{"formula": "Mo₂Ta₃CN₄", "sg": "P3m1, no. 156", "xc": "PBEsol", "C33 [GPa]": 824.6, "C44 [GPa]": 211.9, "Poisson's ratio νH in the Hill approximation": 0.234, "longitudinal sound velocity vl (polycrystalline) [km/s]": 7.273, "shear sound speed (polycrystalline) [km/s]": 4.289, "ΘD (elastic) [K]": 647.6}
{"formula": "InZr₂C MAX phase", "xc": "r2SCANh", "C33 [GPa]": 240, "C44 [GPa]": 80.9, "C66 [GPa]": 102}